DFT results

r2SCAN+U run on CoTaO4 in I41md finished: unit cell volume = 262.1 Å³, number of formula units Z = 4